Computed values

Crystal, Space group, Theory, Result
InGa2Sn2, I4/mmm, DFT (r2SCAN), absolute value of the nuclear quadrupole coupling constant of gallium 30.3 MHz; Ga NQR frequency ν_NQR (highest line) 15.1 MHz; electric field gradient V_zz at Sn -8.01 ×10²¹ V/m²; Sn quadrupolar asymmetry parameter η_Q 0.00
Sc2Mg3Hf2, Cmmm, DFT (r2SCAN), absolute value of the nuclear quadrupole coupling constant of hafnium 853 MHz; Hf NQR frequency ν_NQR (highest line) 182 MHz
EuPtH6, R-3m, DFT (r2SCAN), absolute value of the nuclear quadrupole coupling constant of hydrogen 0.086 MHz; H NQR frequency ν_NQR (highest line) 0.069 MHz
ScCoIn5, P4/mmm, DFT (r2SCAN), absolute value of the nuclear quadrupole coupling constant of cobalt 6.30 MHz; Co NQR frequency ν_NQR (highest line) 1.35 MHz
V3Cr2Al, P4/mmm, DFT (r2SCAN), absolute value of the nuclear quadrupole coupling constant of aluminum 4.27 MHz; Al NQR frequency ν_NQR (highest line) 1.28 MHz
C10H17AuCuN6O, P-1, r2SCAN+rVV10, absolute value of the nuclear quadrupole coupling constant of oxygen 6.65 MHz; O NQR frequency ν_NQR (highest line) 1.78 MHz
Tl6SI4, P4/mnc, r2SCAN+rVV10, absolute value of the nuclear quadrupole coupling constant of iodine 106 MHz; I NQR frequency ν_NQR (highest line) 30.9 MHz
Sr4BiNTe, I4mm, r2SCAN+rVV10, absolute value of the nuclear quadrupole coupling constant of nitrogen 0.996 MHz; N NQR frequency ν_NQR (highest line) 0.747 MHz; electric field gradient V_zz at Te -6.49 ×10²¹ V/m²; Te quadrupolar asymmetry parameter η_Q 0.00
ordered Na0.5Li0.5F, R-3m, DFT (r2SCAN), absolute value of the nuclear quadrupole coupling constant of lithium 0.082 MHz; Li NQR frequency ν_NQR (highest line) 0.041 MHz; electric field gradient V_zz at F -0.118 ×10²¹ V/m²; F quadrupolar asymmetry parameter η_Q 0.00
Th2ScAl3, P63/mmc, DFT (r2SCAN), absolute value of the nuclear quadrupole coupling constant of scandium 2.44 MHz; Sc NQR frequency ν_NQR (highest line) 0.523 MHz; electric field gradient V_zz at Al -2.11 ×10²¹ V/m²; Al quadrupolar asymmetry parameter η_Q 0.20; absolute value of the nuclear quadrupole coupling constant of aluminum 7.48 MHz; Al NQR frequency ν_NQR (highest line) 2.23 MHz
K2USb2S6, C2/m, r2SCAN+rVV10, absolute value of the nuclear quadrupole coupling constant of antimony 37.6 MHz; Sb NQR frequency ν_NQR (highest line) 10.2 MHz
Cu2CoBr6, Ibam, r2SCAN+U+rVV10, absolute value of the nuclear quadrupole coupling constant of cobalt 40.8 MHz; Co NQR frequency ν_NQR (highest line) 8.74 MHz
MnCr2F8, I-42m, r2SCAN+U, absolute value of the nuclear quadrupole coupling constant of chromium 5.25 MHz; Cr NQR frequency ν_NQR (highest line) 2.75 MHz
Mg3CrN3, P63/mmc, DFT (r2SCAN), absolute value of the nuclear quadrupole coupling constant of chromium 26.2 MHz; Cr NQR frequency ν_NQR (highest line) 14.0 MHz; electric field gradient V_zz at N 3.74 ×10²¹ V/m²; N quadrupolar asymmetry parameter η_Q 0.04; absolute value of the nuclear quadrupole coupling constant of nitrogen 1.85 MHz; N NQR frequency ν_NQR (highest line) 1.41 MHz
ordered Zr0.5Ti0.5Fe2, P-3m1, DFT (r2SCAN), absolute value of the nuclear quadrupole coupling constant of titanium 3.42 MHz; Ti NQR frequency ν_NQR (highest line) 0.733 MHz
C5H8N2S, Cmcm, r2SCAN+rVV10, absolute value of the nuclear quadrupole coupling constant of sulfur 36.7 MHz; S NQR frequency ν_NQR (highest line) 18.9 MHz